With G0W0@r²SCAN, before the exciton, we obtain for cubic Mg2C (No. 225) a calculated G₀W₀ quasiparticle gap (excitonic effects neglected) of 1.64 eV.